Calculated properties

copper nickel tin sulfide [No. 5] | r2SCAN | stiffness coefficient c44 33.5 GPa | stiffness coefficient c55 28.5 GPa | stiffness coefficient c66 43.7 GPa | stiffness coefficient c15 -12.9 GPa | stiffness coefficient c25 -0.4 GPa | stiffness coefficient c35 14.7 GPa